Simulation summary

| Formula | Symmetry | Functional | Average volume per atom [Å³/atom] |
|---|---|---|---|
| ScAlN2 | P-4m2, no. 115 | r²SCAN | 12.4 |